First-principles data

crystal & space group & method & calculated energy band gap [eV] \\
\hline
CdZn3Te4 & P-4m2 & HSE06 & 1.99 \\